First-principles data

1. CaGe [Cmcm]: DFT (PBE) V/N 25 Å³/atom